1. Y3ScO6 (space group Ia-3), Y migration by the vacancy mechanism, charge: 3, path: the easiest: r2SCAN on a learned potential's paths diffusion barrier along a path using only the mobile ion's own lattice sites 2.23 eV
2. rhombohedral Sc₃MoO₆ (scandium molybdenum oxide) (space group R3̄), Sc vacancy (v_Sc) diffusion, ion charge: 3, path: the easiest: r2SCAN+U on a learned potential's paths diffusion barrier along a path using only the mobile ion's own lattice sites 1.99 eV